First-principles data

r²SCAN gives RbScSe₂ (space group R-3m) a modulus of elasticity in shear of 27 GPa and an elastic modulus of 68 GPa.